Simulation summary

[r²SCAN+D3(BJ)-ATM] ordered SrSe1.5S1.5 [P1] (remark: doubtful: it includes the strain energy of another functional's geometry): enthalpy of formation = -1.23 eV/atom
[r²SCAN+rVV10] SrRhSb [P21/c]: main component Vzz of the EFG tensor at Sb = -17.3 ×10²¹ V/m², Sb-site field-gradient asymmetry parameter = 1, magnitude of the Sb quadrupole coupling constant = 227 MHz, highest Sb NQR frequency = 60.1 MHz